When La<sub>2</sub>MnVO<sub>6</sub> (P2<sub>1</sub>/c) is calculated with r²SCAN+U shifted to the HSE06 gap, the calculated onset above band gap is 0.06 eV, the onset of direct absorption at 10 per μm is 1.99 eV, the direct absorption at 589 nm is 17 per μm and the efficiency of an ideal solar cell 0.5 μm thick by direct absorption is 25.4 %. When Sn4PbSeTe4 (Cm) is calculated with PET-OMat-S (machine-learned potential), the formation energy is -0.35 eV per atom. We ran r²SCAN on Pd<sub>4</sub>GaSn (Pnma) and found that its mean Bader basin volume (Pd) is 17.2 Å³, its mean Bader basin volume (Ga) is 11.3 Å³ and its mean Bader basin volume (Sn) is 16.3 Å³. When La<sub>0.5</sub>Bi<sub>0.5</sub>ScO<sub>3</sub>/LaInO<sub>3</sub>, strained to LaInO<sub>3</sub> (001) is calculated with a dielectric-dependent hybrid + SOC (remark: this method failed a lab check: barrier for electrons), the electron barrier from the first layer into the second is 0.446 eV. We ran HSE06 + SOC on electrons in Bi2O3 (P63mc) and found that its highest power factor over relaxation time (with a coefficient of at least 100 microvolt per K, 300 K) is 6.1 ×10¹⁰ W/(m K² s). We ran r²SCAN on Na<sub>3</sub>In<sub>3</sub>HfS<sub>8</sub> (R-3m) and found that its volume is 22.2 Å³ per atom. We ran r²SCAN on Er(SeO<sub>3</sub>)Cl (Pnma) (T = 600 K) and found that its lattice thermal conductivity (a) is 0.65 W/(m K), its lattice thermal conductivity (b) is 1.8 W/(m K) and its lattice thermal conductivity (c) is 1.2 W/(m K). When Zr<sub>2</sub>Rh<sub>5</sub>Ga (Pbam) is calculated with r²SCAN, the mean Bader basin volume (Zr) is 11.9 Å³, the mean Bader basin volume (Rh) is 17.2 Å³ and the mean Bader basin volume (Ga) is 12.5 Å³.